Calculations on RuRhPt2Al4 (P4mm) with AM05 yield an electronic density of states near the Fermi level (within about 0.4 eV) of 0.293 states/eV per atom. With SCAN, we obtain for monoclinic BiHfO6Sr2 (P2_1/c, monoclinic) an electronic density of states near the Fermi level (within about 0.4 eV) of 0.211 states/eV per atom. Calculations on orthorhombic As2BaCoRh (F222, orthorhombic) with PBEsol yield an electronic density of states near the Fermi level (within about 0.4 eV) of 0.753 states/eV per atom and a max. Γ phonon freq. (computed cell) of 281.6 cm-1. With HSE06, we obtain for orthorhombic Cr2Hf3Si4Ti (Amm2, orthorhombic) an electronic density of states near the Fermi level (within about 0.4 eV) of 0.306 states/eV per atom. Calculations on a neutral Sr vacancy (site 1 of 2) in Sr3Ta2TiO9 (P-3m1) (45-atom cell) with HISS yield an electronic density of states near the Fermi level (within about 0.4 eV) of 0.184 states/eV per atom. Calculations on the neutral point defect Sr_i in hexagonal As3Rh6SbSr (P-6m2, hexagonal) (33-atom host supercell) with HISS yield an electronic density of states near the Fermi level (within about 0.4 eV) of 0.335 states/eV per atom. With HSE06, we obtain for the point defect As_Cu in L12 Cu3Pd (Pm-3m, cubic) (8.33% As substitution) an electronic density of states near the Fermi level (within about 0.4 eV) of 0.185 states/eV per atom. Calculations on VPd3 (P4/mmm) with vdW-DF3-opt2 yield an electronic density of states near the Fermi level (within about 0.4 eV) of 1.006 states/eV per atom. Calculations on monoclinic Hg6S3SeTe2 (C2/m, monoclinic) with r2SCAN yield an electronic density of states near the Fermi level (within about 0.4 eV) of 0.418 states/eV per atom. With SCAN, we obtain for the point defect Li_Au in rhombohedral Al7Au2Y3 (R-3m, rhombohedral) (16.7% Li substitution) an electronic density of states near the Fermi level (within about 0.4 eV) of 0.347 states/eV per atom. With AM05, we obtain for TaPd (P4/nmm) an electronic density of states near the Fermi level (within about 0.4 eV) of 0.622 states/eV per atom. With rVV10, we obtain for rhombohedral NbS8Zr3 (R-3m, rhombohedral) an electronic density of states near the Fermi level (within about 0.4 eV) of 0.362 states/eV per atom. With PBEsol, we obtain for La substituting for Ca (next to 8 Ag) in Ca3Ag2Ga (P4/mmm) (3.7% La) an electronic density of states near the Fermi level (within about 0.4 eV) of 0.631 states/eV per atom. With r2SCAN+D3(BJ), we obtain for monoclinic S4Se4Sn3V (P2/m, monoclinic) an electronic density of states near the Fermi level (within about 0.4 eV) of 0.269 states/eV per atom, a spin polarization near the Fermi level of 48.07 % and a maximum local spin moment of 1.263 Bohr magnetons. With HSE12, we obtain for orthorhombic Al6CuRh5 (Cmmm, orthorhombic) an electronic density of states near the Fermi level (within about 0.4 eV) of 0.229 states/eV per atom. With r2SCAN, we obtain for monoclinic CrHfN4Ti2 (Cm, monoclinic) an electronic density of states near the Fermi level (within about 0.4 eV) of 0.333 states/eV per atom, a spin polarization near the Fermi level of -17.74 % and a maximum local spin moment of 1.852 Bohr magnetons.